{"formula": "monoclinic Mo₂Te₃", "sg": "C2/m, #12", "xc": "rev-vdW-DF2", "calculated density [g/cm^3]": 7.69, "E_compound − E_competing phases [meV atom⁻¹]": 55, "total DOS at the Fermi energy [per eV per atom]": 0.51}
{"formula": "BaSnSeS", "sg": "P63mc", "xc": "r2SCAN and r2SCAN+rVV10", "highest LO frequency of the IR-active modes [cm-1]": 330}